Pd(111) [Fm3̄m]/MgMoO₄(110) [C2/m] was studied in r²SCAN+rVV10 with HSE06 band edges (remark: this method failed a lab check: a barrier's change between two metals on one substrate), where its electron injection barrier equals 1.61 eV and its hole injection barrier equals 3.51 eV.
1L phosphorene in contact with PtTe₂ was studied in r²SCAN+rVV10 with HSE06 band edges (remark: this method failed a lab check: a barrier's change between two contacts, against spectra), where its electron injection barrier equals 0.533 eV and its hole injection barrier equals 0.985 eV.